First-principles data

formula  symmetry  theory  interband ε2 averaged over 800–2500 nm
Mn₄YB  P6/mmm  r2SCAN  34